Computed values

r2SCAN run on CuPtPSe2 (space group Cmc21), (010) surface plane, terminated by Cu over Se finished: outer atoms move out from slab middle (Cu) = -0.42 Å